{"formula": "Th5La2O13", "sg": "R3m, No. 160", "xc": "DFT-r2SCAN", "shortest La–O distance [Å]": 2.23, "shortest Th–O distance [Å]": 2.36}
{"formula": "Ti5Ge", "sg": "Cmmm", "xc": "DFT-r2SCAN", "shortest Ti–Ge distance [Å]": 2.75, "Ti–Ti nearest-neighbor distance [Å]": 2.75}